Calculated properties

Q: What does derived from G0W0@HSE06 give for ordered CdSe0.75S0.25 (Pmn2_1)?
A: The ΔEg (G₀W₀ − HSE06) is 0.49 eV.